Simulation summary

intermetallic TiNi4PtAl2 (#139), partner: Cu(001) by r²SCAN -> work of adhesion to Cu(001) by r2SCAN 4.09 J/m², wetting ratio with Cu(001) by r2SCAN 1.17
MgPd2 (I4/mmm), partner: Cu(001), face: (0 0 1) by r²SCAN -> work of adhesion to Cu(001) by r2SCAN 2.62 J/m²